r²SCAN+SOC predicts that monoclinic As$_{4}$Ba$_{3}$Zn$_{2}$ [C2/m] (remark: The undoped crystal's own electrons and holes change the coefficient by 10 μV/K or more up to 10²⁰ per cm³ at 300 K, up to 10²⁰ at 600 K and up to 10²⁰ at 900 K, and the second set's often at heavier doping and lower temperature too. Those values, of which some even have their sign reversed, hang on the overlap, and on giving electrons and holes the same relaxation time. r2SCAN can close a real gap. HSE06 gives these bands no gap) has an undoped electrical conductivity over relaxation time along the best-conducting direction at 300 K of 20 ×10¹⁸ per Ω m s, an undoped electrical conductivity over relaxation time along the best-conducting direction at 600 K of 26 ×10¹⁸ per Ω m s, an undoped electrical conductivity over relaxation time along the best-conducting direction at 900 K of 32 ×10¹⁸ per Ω m s, a relaxation-time-normalized conductivity at 300 K (undoped, second-highest principal value) of 17 ×10¹⁸ per Ω m s, a relaxation-time-normalized conductivity at 600 K (undoped, second-highest principal value) of 23 ×10¹⁸ per Ω m s and a relaxation-time-normalized conductivity at 900 K (undoped, second-highest principal value) of 27 ×10¹⁸ per Ω m s.
HSE06+SOC predicts that B20 RhGe [P213] has an undoped electrical conductivity over relaxation time at 300 K of 55 ×10¹⁸ per Ω m s, an undoped electrical conductivity over relaxation time at 600 K of 59 ×10¹⁸ per Ω m s and an undoped electrical conductivity over relaxation time at 900 K of 66 ×10¹⁸ per Ω m s.
r²SCAN+SOC gives orthorhombic Ag$_{2}$CdSe$_{2}$SnTe$_{2}$ [Fmm2] (remark: The undoped crystal's own electrons and holes change the coefficient by 10 μV/K or more up to 10¹⁹ per cm³ at 300 K, up to 10²⁰ at 600 K and up to 10²⁰ at 900 K, and the second set's often at heavier doping and lower temperature too. Those values, of which some even have their sign reversed, hang on the gap, and on giving electrons and holes the same relaxation time. r2SCAN usually makes a gap too narrow. HSE06 gives these bands a gap of 0.35 eV) an undoped electrical conductivity over relaxation time at 300 K of 0.48 ×10¹⁸ per Ω m s, an undoped electrical conductivity over relaxation time at 600 K of 1.6 ×10¹⁸ per Ω m s and an undoped electrical conductivity over relaxation time at 900 K of 3.3 ×10¹⁸ per Ω m s.
r²SCAN+SOC predicts that monoclinic CNa$_{2}$S$_{3}$ [C2/c] has an undoped electrical conductivity over relaxation time at 900 K of 0.0016 ×10¹⁸ per Ω m s.
HSE06+SOC predicts that monoclinic O$_{3}$SbY$_{3}$ [C2/m] has an undoped electrical conductivity over relaxation time at 600 K of 0.0031 ×10¹⁸ per Ω m s and an undoped electrical conductivity over relaxation time at 900 K of 0.10 ×10¹⁸ per Ω m s.
HSE06+SOC gives orthorhombic Cu$_{2}$SeSiTe$_{2}$ [Cmc2$_{1}$] a σ$_{aa}$/τ at zero doping and T = 600 K of 0.00066 ×10¹⁸ per Ω m s, a σ$_{aa}$/τ at zero doping and T = 900 K of 0.024 ×10¹⁸ per Ω m s, a conductivity-to-relaxation-time ratio (undoped, b direction, 600 K) of 0.00086 ×10¹⁸ per Ω m s, a conductivity-to-relaxation-time ratio (undoped, b direction, 900 K) of 0.034 ×10¹⁸ per Ω m s, an intrinsic c-axis conductivity normalised by the relaxation time τ at 600 K of 0.0012 ×10¹⁸ per Ω m s and an intrinsic c-axis conductivity normalised by the relaxation time τ at 900 K of 0.048 ×10¹⁸ per Ω m s.
HSE06+SOC predicts that monoclinic BiP$_{5}$ [P2$_{1}$/m] has a relaxation-time-normalized conductivity at 300 K (undoped, third-highest principal value) of 1.6 ×10¹⁸ per Ω m s, a relaxation-time-normalized conductivity at 600 K (undoped, third-highest principal value) of 2.6 ×10¹⁸ per Ω m s and a relaxation-time-normalized conductivity at 900 K (undoped, third-highest principal value) of 3.9 ×10¹⁸ per Ω m s.
r²SCAN+SOC gives ThGeTe [I4/mmm] (remark: The undoped crystal's own electrons and holes change the coefficient by 10 μV/K or more up to 10²⁰ per cm³ at 300 K, up to 10²¹ at 600 K and up to 10²¹ at 900 K, and the second set's often at heavier doping and lower temperature too. Those values, of which some even have their sign reversed, hang on the overlap, and on giving electrons and holes the same relaxation time. r2SCAN can close a real gap. HSE06 gives these bands no gap) a σ$_{aa}$/τ at zero doping and T = 600 K of 240 ×10¹⁸ per Ω m s, a σ$_{aa}$/τ at zero doping and T = 900 K of 290 ×10¹⁸ per Ω m s, an intrinsic c-axis conductivity normalised by the relaxation time τ at 300 K of 57 ×10¹⁸ per Ω m s, an intrinsic c-axis conductivity normalised by the relaxation time τ at 600 K of 60 ×10¹⁸ per Ω m s and an intrinsic c-axis conductivity normalised by the relaxation time τ at 900 K of 63 ×10¹⁸ per Ω m s.
HSE06+SOC predicts that orthorhombic Ba$_{2}$Ge [Pnma] has an intrinsic c-axis conductivity normalised by the relaxation time τ at 300 K of 0.00083 ×10¹⁸ per Ω m s, an intrinsic c-axis conductivity normalised by the relaxation time τ at 600 K of 0.067 ×10¹⁸ per Ω m s and an intrinsic c-axis conductivity normalised by the relaxation time τ at 900 K of 0.41 ×10¹⁸ per Ω m s.
r²SCAN+SOC predicts that ZrNb3O6 [R-3] (remark: The undoped crystal's own electrons and holes change the coefficient by 10 μV/K or more up to 10¹⁸ per cm³ at 900 K, and the second set's often at heavier doping and lower temperature too. Those values hang on the gap, and on giving electrons and holes the same relaxation time. r2SCAN usually makes a gap too narrow. HSE06 gives these bands a gap of 1.93 eV) has a σ$_{aa}$/τ at zero doping and T = 600 K of 9.3e-05 ×10¹⁸ per Ω m s, a σ$_{aa}$/τ at zero doping and T = 900 K of 0.0062 ×10¹⁸ per Ω m s, an intrinsic c-axis conductivity normalised by the relaxation time τ at 600 K of 5.5e-05 ×10¹⁸ per Ω m s and an intrinsic c-axis conductivity normalised by the relaxation time τ at 900 K of 0.0037 ×10¹⁸ per Ω m s.
r²SCAN+SOC predicts that Ba3Ir(CN)3 [P63/m] (remark: The undoped crystal's own electrons and holes change the coefficient by 10 μV/K or more up to 10¹⁸ per cm³ at 600 K and up to 10¹⁹ at 900 K, and the second set's often at heavier doping and lower temperature too. Those values, of which some even have their sign reversed, hang on the gap, and on giving electrons and holes the same relaxation time. r2SCAN usually makes a gap too narrow. HSE06 gives these bands a gap of 1.15 eV) has an undoped electrical conductivity over relaxation time at 600 K of 0.012 ×10¹⁸ per Ω m s and an undoped electrical conductivity over relaxation time at 900 K of 0.18 ×10¹⁸ per Ω m s.
r²SCAN+SOC gives triclinic Li$_{6}$Nb$_{2}$O$_{7}$ [P$\bar{1}$] (remark: The undoped crystal's own electrons and holes change the coefficient by 10 μV/K or more up to 10¹⁹ per cm³ at 600 K and up to 10²⁰ at 900 K, and the second set's often at heavier doping and lower temperature too. Those values hang on the gap, and on giving electrons and holes the same relaxation time. r2SCAN usually makes a gap too narrow. HSE06 gives these bands a gap of 1.28 eV) an undoped electrical conductivity over relaxation time along the best-conducting direction at 300 K of 0.0018 ×10¹⁸ per Ω m s, an undoped electrical conductivity over relaxation time along the best-conducting direction at 600 K of 0.30 ×10¹⁸ per Ω m s, an undoped electrical conductivity over relaxation time along the best-conducting direction at 900 K of 2.1 ×10¹⁸ per Ω m s, a relaxation-time-normalized conductivity at 300 K (undoped, second-highest principal value) of 0.00063 ×10¹⁸ per Ω m s, a relaxation-time-normalized conductivity at 600 K (undoped, second-highest principal value) of 0.10 ×10¹⁸ per Ω m s and a relaxation-time-normalized conductivity at 900 K (undoped, second-highest principal value) of 0.64 ×10¹⁸ per Ω m s.
r²SCAN+SOC gives 6R-I$_{2}$Pb an undoped electrical conductivity over relaxation time at 900 K of 0.00011 ×10¹⁸ per Ω m s.
r²SCAN+SOC gives orthorhombic AuClTe$_{2}$ [Cmcm] (remark: The undoped crystal's own electrons and holes change the coefficient by 10 μV/K or more up to 10²⁰ per cm³ at 300 K, up to 10²⁰ at 600 K and up to 10²⁰ at 900 K, and the second set's often at heavier doping and lower temperature too. Those values, of which some even have their sign reversed, hang on the overlap, and on giving electrons and holes the same relaxation time. r2SCAN can close a real gap. HSE06 gives these bands no gap) an intrinsic c-axis conductivity normalised by the relaxation time τ at 300 K of 24 ×10¹⁸ per Ω m s, an intrinsic c-axis conductivity normalised by the relaxation time τ at 600 K of 28 ×10¹⁸ per Ω m s and an intrinsic c-axis conductivity normalised by the relaxation time τ at 900 K of 34 ×10¹⁸ per Ω m s.
r²SCAN+SOC predicts that hexagonal OZn [P6$_{3}$mc] (remark: The undoped crystal's own electrons and holes change the coefficient by 10 μV/K or more up to 10¹⁸ per cm³ at 900 K, and the second set's often at heavier doping and lower temperature too. Those values hang on the gap, and on giving electrons and holes the same relaxation time. r2SCAN usually makes a gap too narrow) has a σ$_{aa}$/τ at zero doping and T = 600 K of 0.00011 ×10¹⁸ per Ω m s, a σ$_{aa}$/τ at zero doping and T = 900 K of 0.0082 ×10¹⁸ per Ω m s, an intrinsic c-axis conductivity normalised by the relaxation time τ at 600 K of 0.00010 ×10¹⁸ per Ω m s and an intrinsic c-axis conductivity normalised by the relaxation time τ at 900 K of 0.0079 ×10¹⁸ per Ω m s.
HSE06+SOC gives tetragonal BiLaOSe$_{2}$ [P4/nmm] a σ$_{aa}$/τ at zero doping and T = 300 K of 0.0031 ×10¹⁸ per Ω m s, a σ$_{aa}$/τ at zero doping and T = 600 K of 0.42 ×10¹⁸ per Ω m s and a σ$_{aa}$/τ at zero doping and T = 900 K of 2.5 ×10¹⁸ per Ω m s.
r²SCAN+SOC predicts that tetragonal ordered Mg$_{0.25}$Cd$_{0.75}$Te [I$\bar{4}$2m] has an undoped electrical conductivity over relaxation time at 900 K of 0.00067 ×10¹⁸ per Ω m s.
r²SCAN+SOC predicts that AgZn3InS5 [P1] has an undoped electrical conductivity over relaxation time along the best-conducting direction at 900 K of 0.00014 ×10¹⁸ per Ω m s, a relaxation-time-normalized conductivity at 900 K (undoped, second-highest principal value) of 0.00013 ×10¹⁸ per Ω m s and a relaxation-time-normalized conductivity at 900 K (undoped, third-highest principal value) of 0.00012 ×10¹⁸ per Ω m s.
r²SCAN+SOC gives CaSnSeS [Pmm2] (remark: The undoped crystal's own electrons and holes change the coefficient by 10 μV/K or more up to 10¹⁸ per cm³ at 300 K, up to 10¹⁹ at 600 K and up to 10¹⁹ at 900 K, and the second set's often at heavier doping and lower temperature too. Those values hang on the gap, and on giving electrons and holes the same relaxation time. r2SCAN usually makes a gap too narrow. HSE06 gives these bands a gap of 0.13 eV) an intrinsic c-axis conductivity normalised by the relaxation time τ at 300 K of 0.42 ×10¹⁸ per Ω m s, an intrinsic c-axis conductivity normalised by the relaxation time τ at 600 K of 1.3 ×10¹⁸ per Ω m s and an intrinsic c-axis conductivity normalised by the relaxation time τ at 900 K of 2.7 ×10¹⁸ per Ω m s.
r²SCAN+SOC predicts that TbSF [P4/nmm] has an undoped electrical conductivity over relaxation time at 900 K of 0.00026 ×10¹⁸ per Ω m s.
r²SCAN+SOC gives orthorhombic O$_{11}$Zr$_{6}$ [Pmm2] (remark: The undoped crystal's own electrons and holes change the coefficient by 10 μV/K or more up to 10¹⁸ per cm³ at 600 K and up to 10¹⁹ at 900 K, and the second set's often at heavier doping and lower temperature too. Those values hang on the gap, and on giving electrons and holes the same relaxation time. r2SCAN usually makes a gap too narrow. HSE06 gives these bands a gap of 1.15 eV) an undoped electrical conductivity over relaxation time at 600 K of 0.010 ×10¹⁸ per Ω m s and an undoped electrical conductivity over relaxation time at 900 K of 0.13 ×10¹⁸ per Ω m s.
r²SCAN+SOC gives monoclinic As$_{2}$Nb [C2/m] (remark: The undoped crystal's own electrons and holes change the coefficient by 10 μV/K or more up to 10²⁰ per cm³ at 300 K, up to 10²¹ at 600 K and up to 10²¹ at 900 K, and the second set's often at heavier doping and lower temperature too. Those values, of which some even have their sign reversed, hang on the overlap, and on giving electrons and holes the same relaxation time. r2SCAN can close a real gap. HSE06 gives these bands no gap) an undoped electrical conductivity over relaxation time at 300 K of 21 ×10¹⁸ per Ω m s, an undoped electrical conductivity over relaxation time at 600 K of 28 ×10¹⁸ per Ω m s and an undoped electrical conductivity over relaxation time at 900 K of 37 ×10¹⁸ per Ω m s.
r²SCAN+SOC gives rhombohedral Sb$_{2}$SnTe$_{4}$ [R$\bar{3}$m] (remark: The undoped crystal's own electrons and holes change the coefficient by 10 μV/K or more up to 10¹⁸ per cm³ at 300 K, up to 10¹⁹ at 600 K and up to 10²⁰ at 900 K, and the second set's often at heavier doping and lower temperature too. Those values hang on the gap, and on giving electrons and holes the same relaxation time. r2SCAN usually makes a gap too narrow. HSE06 gives these bands a gap of 0.12 eV) a σ$_{aa}$/τ at zero doping and T = 600 K of 1.9 ×10¹⁸ per Ω m s, a σ$_{aa}$/τ at zero doping and T = 900 K of 5.6 ×10¹⁸ per Ω m s, an intrinsic c-axis conductivity normalised by the relaxation time τ at 600 K of 0.66 ×10¹⁸ per Ω m s and an intrinsic c-axis conductivity normalised by the relaxation time τ at 900 K of 2.4 ×10¹⁸ per Ω m s.
r²SCAN+SOC gives rhombohedral CaIn$_{4}$MgS$_{8}$ [R3m] (remark: The undoped crystal's own electrons and holes change the coefficient by 10 μV/K or more up to 10¹⁸ per cm³ at 900 K, and the second set's often at heavier doping and lower temperature too. Those values hang on the gap, and on giving electrons and holes the same relaxation time. r2SCAN usually makes a gap too narrow. HSE06 gives these bands a gap of 1.52 eV) a σ$_{aa}$/τ at zero doping and T = 600 K of 0.00020 ×10¹⁸ per Ω m s, a σ$_{aa}$/τ at zero doping and T = 900 K of 0.014 ×10¹⁸ per Ω m s, an intrinsic c-axis conductivity normalised by the relaxation time τ at 600 K of 0.00022 ×10¹⁸ per Ω m s and an intrinsic c-axis conductivity normalised by the relaxation time τ at 900 K of 0.016 ×10¹⁸ per Ω m s.